DFT results

CdLiFrO2 in C2/m, no. 12
functional: r2SCAN
hole mass (along c): 1.6 m_e
hole mass (along b): 2.5 m_e
hole mass (normal to the bc plane): 9.9 m_e